{"compound": "NiZn₁₃", "space_group": "C2/m", "method": "PBEsol", "cell volume V [Å³]": 383.2, "number of formula units Z": 2}
{"compound": "Ca₅Ni₂Ag", "space_group": "I4/mcm", "method": "PBE", "unit cell volume [Å³]": 848.3, "number of atoms in the cell": 32}
{"compound": "Y3Sb2Te", "space_group": "P-3m1", "method": "r2SCAN+SOC", "unit cell volume (Z = 1) [Å³]": 178.7}
{"compound": "V₅Fe", "space_group": "Cmmm", "method": "r2SCAN+rVV10", "unit cell volume [Å³]": 149.4, "number of formula units Z": 2}
{"compound": "RbAgTe", "space_group": "P-6m2", "method": "LDA", "unit cell volume [Å³]": 94.82, "number of formula units Z": 1, "volume per atom [Å³]": 31.61}
{"compound": "TiAg₂", "space_group": "P4/nmm", "method": "r²SCAN", "unit cell volume (6 atoms) [Å³]": 103.0, "volume per atom [Å³]": 17.17}
{"compound": "Pb3HfTi2Se9", "space_group": "Cmmm", "method": "PBEsol", "volume of the conventional unit cell (Z = 2) [Å³]": 775.6}
{"compound": "NaAu₃Sn₄", "space_group": "P6₃mc", "method": "r²SCAN", "volume of the unit cell [Å³]": 383.8, "number of atoms in the cell": 16}